First-principles data

Task: estimate the r2SCAN meta-GGA result for Mg2CuAg (space group P4/mmm).
Answer: mean imaginary part of the interband dielectric function from 800 to 2500 nm 14

Task: estimate the r2SCAN meta-GGA result for Ca2YZn (space group P4mm).
Answer: mean imaginary part of the interband dielectric function from 800 to 2500 nm 42

Q: What does r2SCAN meta-GGA give for TiV2Re3 (space group P4/mmm)?
A: The mean imaginary part of the interband dielectric function from 800 to 2500 nm is 31.

Task: estimate the r2SCAN meta-GGA result for Zr3NbIn2 (space group Cmmm).
Answer: mean imaginary part of the interband dielectric function from 800 to 2500 nm 36

Task: estimate the r2SCAN meta-GGA result for Ti4C2P (space group Cmcm).
Answer: mean imaginary part of the interband dielectric function from 800 to 2500 nm 36

Q: What does r²SCAN+rVV10 give for La3PtTe2 (space group I4/mmm)?
A: The mean imaginary part of the interband dielectric function from 800 to 2500 nm is 10.

Task: estimate the r2SCAN meta-GGA result for Ba2SnGe3 (space group Fmmm).
Answer: mean imaginary part of the interband dielectric function from 800 to 2500 nm 23

Q: What does r2SCAN meta-GGA give for Sr2CuAl7 (space group P-4m2)?
A: The mean imaginary part of the interband dielectric function from 800 to 2500 nm is 30.

Task: estimate the r2SCAN meta-GGA result for Nb2PtN (space group Cmcm).
Answer: mean imaginary part of the interband dielectric function from 800 to 2500 nm 39

Task: estimate the r2SCAN meta-GGA result for ZrAu3Zn (space group C2/m).
Answer: mean imaginary part of the interband dielectric function from 800 to 2500 nm 31

Task: estimate the r2SCAN meta-GGA result for CuTi8N4 (space group C2/m).
Answer: mean imaginary part of the interband dielectric function from 800 to 2500 nm 36

Task: estimate the r2SCAN meta-GGA result for WMo (space group Cmme).
Answer: mean imaginary part of the interband dielectric function from 800 to 2500 nm 20